cubic AgMgPdZr (F-43m) by DFT (r2SCAN) -> free-carrier plasma energy without interband screening 4.74 eV, position of the lowest plasmon resonance 12.05 eV, plasmonic quality factor −ε_1/ε_2 at 633 nm 0.13, opaque-surface solar absorptance α_sol 42 %, luminous transmittance of a 10 nm thick film 36 %, mean ε2 over 800–2500 nm (interband only, no Drude term) 26
tetragonal O2Si (I-42d), neutral vacant oxygen site (VO), O-rich by DFT (r2SCAN) -> energy of formation 5.46 eV
NdRuO3 (Pnma) by DFT (r2SCAN) -> volume 12.2 Å³/atom
NiCrSbO6 (P42nm) by r²SCAN+U shifted to the HSE06 gap -> refractive index in the long-wavelength limit 3.38, electronic dielectric constant 11.4, n at 589 nm 2.97, long-wavelength refractive-index anisotropy 0.406, refractive-index anisotropy at 589 nm 0.821, direct absorption onset at α = 1 μm⁻¹ 1.06 eV